First-principles data

PBEsol+DMFT gives ordered CoZnSn0.5Ge0.5 [Amm2] a Sommerfeld coefficient γ of 5.952 mJ/(mol K²).
PBEsol+DMFT gives ScCu2O4 (scandium copper oxide) [I4_1/a] a Sommerfeld coefficient γ of 26.908 mJ/(mol K²).
PBEsol+DMFT predicts that ordered Mo0.75W0.25 [Pm-3n] has a Sommerfeld coefficient γ of 1.170 mJ/(mol K²).
PBEsol+DMFT predicts that intermetallic PdNi2Sn4 [C2/m] has a Sommerfeld coefficient γ of 6.489 mJ/(mol K²).